First-principles data

[r2SCAN] O₈SrThV₂ in I4̄m2: ρ = 5.12 g cm⁻³, decomposition energy (negative if stable) = -48 meV/atom, E_coh = 6.54 eV/atom
[r2SCAN] Mg2Ag in I4/mmm: ρ = 4.48 g cm⁻³, decomposition energy (negative if stable) = 7 meV/atom, E_coh = 2.25 eV/atom, density of states at the Fermi level = 0.25 per eV per atom
[r2SCAN] Ba₂O₆TaTi in Fm3̄m: ρ = 7.48 g cm⁻³, E_coh = 6.70 eV/atom, density of states at the Fermi level = 0.25 per eV per atom
[r2SCAN] Tl2CdThSe4 in P2/m: ρ = 7.47 g cm⁻³, decomposition energy (negative if stable) = 50 meV/atom, E_coh = 3.77 eV/atom
[r2SCAN+D4] AuBr₇Te in P1̄: ρ = 4.73 g cm⁻³, decomposition energy (negative if stable) = 14 meV/atom
[r2SCAN] KAuS2 in P4/mbm: ρ = 5.02 g cm⁻³, decomposition energy (negative if stable) = -23 meV/atom, E_coh = 3.25 eV/atom
[r2SCAN+rVV10] Bi₂KZn₂ in I4/mmm: ρ = 6.83 g cm⁻³, decomposition energy (negative if stable) = 9 meV/atom, E_coh = 2.09 eV/atom, density of states at the Fermi level = 0.20 per eV per atom
[PBE] BaI₂ (barium iodide) in Pnma: ρ = 3.64 g cm⁻³, decomposition energy (negative if stable) = 32 meV/atom, E_coh = 3.30 eV/atom; vs experiment: BaI2 (C23, Pnma): density = 5.15 g/cm³
[r2SCAN+rVV10] BaHfF₆ (barium hexafluorohafnate) in Pmma: ρ = 6.70 g cm⁻³, E_coh = 5.90 eV/atom
[r2SCAN+rVV10] BaSb₂V₂ in I4/mmm: ρ = 5.83 g cm⁻³, decomposition energy (negative if stable) = 139 meV/atom, E_coh = 4.07 eV/atom, density of states at the Fermi level = 0.44 per eV per atom
[PBE] NaGd2BS5 in I4/mcm: ρ = 4.68 g cm⁻³, decomposition energy (negative if stable) = 117 meV/atom, E_coh = 4.74 eV/atom
[r2SCAN] Cd₄Mg₃Pb₅ in P4/mmm: ρ = 8.51 g cm⁻³, E_coh = 1.99 eV/atom, density of states at the Fermi level = 0.40 per eV per atom